Simulation summary

| Crystal | Symmetry | Case | Theory | N_unpaired (q = +1) | N_unpaired (q = 0) | N_unpaired (q = -1) |
|---|---|---|---|---|---|---|
| M-type TaLuO₄ | C2/c | point defect F_O, 8f lattice site located at 0.16, 0.29, 0.66 | r2SCAN with HSE06 band edges | 0.00 | 1 | 0.00 |